Calculated properties

| crystal | symmetry | functional | result |
|---|---|---|---|
| hexagonal Ag₅Eu | No. 191 | r2SCAN | electron occupation of the 5d subshell per europium atom 1.5; europium 5d band centre (filled states only, Fermi level at zero) -2.86 eV; electron occupation of the 4f subshell per europium atom 6.9; europium 4f band centre (filled states only, Fermi level at zero) -0.38 eV; electron occupation of the 4d subshell per silver atom 9.8; silver 4d band centre (filled states only, Fermi level at zero) -4.94 eV |
| full-Heusler Fe2TaAl | Fm-3m | r2SCAN | electron occupation of the 3d subshell per iron atom 7.0; mean energy of the filled iron 3d states measured from the valence band edge -1.68 eV; electron occupation of the 5d subshell per tantalum atom 4.0; mean energy of the filled tantalum 5d states measured from the valence band edge -2.95 eV; electron occupation of the 3p subshell per aluminum atom 2.5; mean energy of the filled aluminum 3p states measured from the valence band edge -3.45 eV |
| tetragonal WRb₂Br₂Cl₄ | No. 139 | r2SCAN+U+rVV10 | electron occupation of the 4p subshell per rubidium atom 6.0; mean energy of the filled rubidium 4p states measured from the valence band edge -9.48 eV; electron occupation of the 5d subshell per tungsten atom 4.2; electron occupation of the 4p subshell per bromine atom 5.5; mean energy of the filled bromine 4p states measured from the valence band edge -1.64 eV; electron occupation of the 3p subshell per chlorine atom 5.5 |
| tetragonal Ga₃AgLa | No. 107 | r2SCAN | electron occupation of the 4s subshell per gallium atom 1.1; gallium 4s band centre (filled states only, Fermi level at zero) -6.48 eV; electron occupation of the 4p subshell per gallium atom 2.1; gallium 4p band centre (filled states only, Fermi level at zero) -3.12 eV |
| tetragonal In₂Au₂La | No. 129 | r2SCAN | electron occupation of the 5d subshell per lanthanum atom 2.0; lanthanum 5d band centre (filled states only, Fermi level at zero) -2.08 eV; electron occupation of the 4f subshell per lanthanum atom 0.1; lanthanum 4f band centre (filled states only, Fermi level at zero) -1.54 eV; electron occupation of the 5d subshell per gold atom 9.6; gold 5d band centre (filled states only, Fermi level at zero) -4.85 eV |
| monoclinic Pt₃Rh₄Mo₂ | No. 12 | r2SCAN | electron occupation of the 4d subshell per molybdenum atom 5.1; molybdenum 4d band centre (filled states only, Fermi level at zero) -3.20 eV; electron occupation of the 4d subshell per rhodium atom 8.2; rhodium 4d band centre (filled states only, Fermi level at zero) -2.90 eV; electron occupation of the 5d subshell per platinum atom 8.8; platinum 5d band centre (filled states only, Fermi level at zero) -4.08 eV |
| hexagonal GaTaTiN | No. 187 | r2SCAN | electron occupation of the 4p subshell per gallium atom 2.2; gallium 4p band centre (filled states only, Fermi level at zero) -3.57 eV; electron occupation of the 2p subshell per nitrogen atom 4.1; nitrogen 2p band centre (filled states only, Fermi level at zero) -6.54 eV |
| trigonal CdAc₆Si₂S₁₄ | No. 143 | r2SCAN+rVV10 | electron occupation of the 3p subshell per sulfur atom 4.7; mean energy of the filled sulfur 3p states measured from the valence band edge -1.90 eV |
| trigonal Zr₄CAs₂N | No. 164 | r2SCAN | electron occupation of the 4d subshell per zirconium atom 2.8; zirconium 4d band centre (filled states only, Fermi level at zero) -2.90 eV; electron occupation of the 2p subshell per carbon atom 3.3; carbon 2p band centre (filled states only, Fermi level at zero) -2.98 eV; electron occupation of the 4s subshell per arsenic atom 1.5; arsenic 4s band centre (filled states only, Fermi level at zero) -11.03 eV |
| double perovskite NbGaCa₂O₆ | - | r2SCAN | electron occupation of the 2p subshell per oxygen atom 5.1; mean energy of the filled oxygen 2p states measured from the valence band edge -1.72 eV |
| tetragonal RuNi₂YB | No. 123 | r2SCAN | electron occupation of the 2p subshell per boron atom 2.7; boron 2p band centre (filled states only, Fermi level at zero) -4.42 eV |
| Ba2Au2SbAs | P-6m2 | r2SCAN+rVV10 | electron occupation of the 5p subshell per antimony atom 4.4; antimony 5p band centre (filled states only, Fermi level at zero) -2.83 eV; electron occupation of the 4s subshell per arsenic atom 1.8; arsenic 4s band centre (filled states only, Fermi level at zero) -11.14 eV; electron occupation of the 4p subshell per arsenic atom 4.4; arsenic 4p band centre (filled states only, Fermi level at zero) -2.96 eV |
| monoclinic FeBa₂As₂O₆ | No. 12 | r2SCAN+U | electron occupation of the 5p subshell per barium atom 5.9; mean energy of the filled barium 5p states measured from the valence band edge -12.21 eV; electron occupation of the 3d subshell per iron atom 6.2; mean energy of the filled iron 3d states measured from the valence band edge -3.42 eV; electron occupation of the 4s subshell per arsenic atom 1.2; mean energy of the filled arsenic 4s states measured from the valence band edge -8.13 eV |
| cubic H | No. 205 | r2SCAN+rVV10 | electron occupation of the 1s subshell per hydrogen atom 1.0; mean energy of the filled hydrogen 1s states measured from the valence band edge -0.48 eV |
| orthorhombic Zn₅MgBa₆ | No. 65 | r2SCAN | electron occupation of the 5p subshell per barium atom 6.0; barium 5p band centre (filled states only, Fermi level at zero) -14.13 eV; electron occupation of the 3d subshell per zinc atom 10; zinc 3d band centre (filled states only, Fermi level at zero) -7.18 eV |
| tetragonal Cu₆Ca₂As₅ | No. 139 | r2SCAN | electron occupation of the 3d subshell per copper atom 9.7; copper 3d band centre (filled states only, Fermi level at zero) -3.38 eV; electron occupation of the 4s subshell per arsenic atom 1.7; arsenic 4s band centre (filled states only, Fermi level at zero) -11.99 eV; electron occupation of the 4p subshell per arsenic atom 4.2; arsenic 4p band centre (filled states only, Fermi level at zero) -4.21 eV |
| monoclinic Hf₄Te₅S | No. 12 | r2SCAN+rVV10 | electron occupation of the 5d subshell per hafnium atom 3.1; hafnium 5d band centre (filled states only, Fermi level at zero) -3.24 eV; electron occupation of the 5s subshell per tellurium atom 1.7; tellurium 5s band centre (filled states only, Fermi level at zero) -11.51 eV; electron occupation of the 5p subshell per tellurium atom 4.4; tellurium 5p band centre (filled states only, Fermi level at zero) -3.12 eV |
| ZnIn2SnO6 | R3 | r2SCAN | electron occupation of the 3d subshell per zinc atom 10; mean energy of the filled zinc 3d states measured from the valence band edge -3.93 eV; electron occupation of the 5s subshell per indium atom 0.6; mean energy of the filled indium 5s states measured from the valence band edge -4.68 eV; electron occupation of the 5p subshell per indium atom 0.7; mean energy of the filled indium 5p states measured from the valence band edge -2.96 eV |
| orthorhombic Pt₂K₃S₄ | No. 63 | r2SCAN+rVV10 | electron occupation of the 3p subshell per potassium atom 6.0; potassium 3p band centre (filled states only, Fermi level at zero) -13.80 eV; electron occupation of the 5d subshell per platinum atom 8.5; platinum 5d band centre (filled states only, Fermi level at zero) -2.95 eV; electron occupation of the 3p subshell per sulfur atom 4.8; sulfur 3p band centre (filled states only, Fermi level at zero) -2.90 eV |
| HgCd7Te8 | F-43m | r2SCAN+rVV10 | electron occupation of the 5d subshell per mercury atom 10; mean energy of the filled mercury 5d states measured from the valence band edge -6.63 eV; electron occupation of the 4d subshell per cadmium atom 10; mean energy of the filled cadmium 4d states measured from the valence band edge -8.37 eV; electron occupation of the 5s subshell per tellurium atom 1.9; mean energy of the filled tellurium 5s states measured from the valence band edge -10.86 eV |
| rhombohedral Zn₅Cu₁₂Sr₂ | No. 166 | r2SCAN | electron occupation of the 3d subshell per copper atom 9.8; copper 3d band centre (filled states only, Fermi level at zero) -3.05 eV; electron occupation of the 3d subshell per zinc atom 10; zinc 3d band centre (filled states only, Fermi level at zero) -7.68 eV |
| monoclinic PaBa₂Cs₃S₆ | No. 12 | r2SCAN+rVV10 | electron occupation of the 5p subshell per cesium atom 6.0; mean energy of the filled cesium 5p states measured from the valence band edge -7.72 eV; electron occupation of the 5p subshell per barium atom 6.0; mean energy of the filled barium 5p states measured from the valence band edge -11.57 eV; electron occupation of the 6d subshell per protactinium atom 2.8; electron occupation of the 5f subshell per protactinium atom 1.6 |
| LaCuGa | P-6m2 | r2SCAN | electron occupation of the 5d subshell per lanthanum atom 2.1; lanthanum 5d band centre (filled states only, Fermi level at zero) -2.31 eV; electron occupation of the 4f subshell per lanthanum atom 0.2; lanthanum 4f band centre (filled states only, Fermi level at zero) -1.42 eV; electron occupation of the 3d subshell per copper atom 9.7; copper 3d band centre (filled states only, Fermi level at zero) -3.15 eV |
| pyrochlore Ti₂Lu₂O₇ | No. 227 | r2SCAN | electron occupation of the 5d subshell per lutetium atom 1.1; mean energy of the filled lutetium 5d states measured from the valence band edge -3.20 eV; electron occupation of the 4f subshell per lutetium atom 14; mean energy of the filled lutetium 4f states measured from the valence band edge -2.30 eV; electron occupation of the 3d subshell per titanium atom 1.9; mean energy of the filled titanium 3d states measured from the valence band edge -3.40 eV |
| tetragonal Mg₂LaSr | No. 123 | r2SCAN | electron occupation of the 5d subshell per lanthanum atom 2.9; lanthanum 5d band centre (filled states only, Fermi level at zero) -1.07 eV; electron occupation of the 4f subshell per lanthanum atom 0.1; lanthanum 4f band centre (filled states only, Fermi level at zero) -0.62 eV |
| hexagonal Zn₄Zr₅ | No. 193 | r2SCAN | electron occupation of the 4d subshell per zirconium atom 3.4; zirconium 4d band centre (filled states only, Fermi level at zero) -1.43 eV; electron occupation of the 3d subshell per zinc atom 9.9; zinc 3d band centre (filled states only, Fermi level at zero) -7.05 eV |
| orthorhombic CaBi₂O₉P₂ | No. 62 | r2SCAN | electron occupation of the 6s subshell per bismuth atom 1.8; mean energy of the filled bismuth 6s states measured from the valence band edge -8.23 eV; electron occupation of the 6p subshell per bismuth atom 1.2; mean energy of the filled bismuth 6p states measured from the valence band edge -4.34 eV; electron occupation of the 3p subshell per phosphorus atom 1.0; mean energy of the filled phosphorus 3p states measured from the valence band edge -5.44 eV |
| triclinic Co₃P₄O₁₄ | No. 2 | r2SCAN+U | electron occupation of the 3d subshell per cobalt atom 6.9; mean energy of the filled cobalt 3d states measured from the valence band edge -4.35 eV; electron occupation of the 3p subshell per phosphorus atom 1.1; mean energy of the filled phosphorus 3p states measured from the valence band edge -6.01 eV; electron occupation of the 2p subshell per oxygen atom 5.0; mean energy of the filled oxygen 2p states measured from the valence band edge -3.65 eV |
| Y2Au4InGa3 | P-4m2 | r2SCAN | electron occupation of the 5p subshell per indium atom 2.3; indium 5p band centre (filled states only, Fermi level at zero) -3.56 eV; electron occupation of the 4s subshell per gallium atom 1.3; gallium 4s band centre (filled states only, Fermi level at zero) -6.86 eV; electron occupation of the 4p subshell per gallium atom 2.5; gallium 4p band centre (filled states only, Fermi level at zero) -3.31 eV |
| rhombohedral VSe₂ | No. 166 | r2SCAN+rVV10 | electron occupation of the 3d subshell per vanadium atom 3.8; vanadium 3d band centre (filled states only, Fermi level at zero) -2.52 eV; electron occupation of the 4p subshell per selenium atom 4.4; selenium 4p band centre (filled states only, Fermi level at zero) -3.26 eV |
| orthorhombic CoLaSb₃ | No. 57 | r2SCAN | electron occupation of the 5s subshell per antimony atom 1.6; antimony 5s band centre (filled states only, Fermi level at zero) -9.42 eV; electron occupation of the 5p subshell per antimony atom 3.4; antimony 5p band centre (filled states only, Fermi level at zero) -3.02 eV |
| orthorhombic ZnGdCsTe₃ | No. 63 | r2SCAN+rVV10 | electron occupation of the 5p subshell per cesium atom 6.0; mean energy of the filled cesium 5p states measured from the valence band edge -8.47 eV; electron occupation of the 5d subshell per gadolinium atom 1.9; electron occupation of the 4f subshell per gadolinium atom 7.1; mean energy of the filled gadolinium 4f states measured from the valence band edge -5.11 eV; electron occupation of the 3d subshell per zinc atom 10 |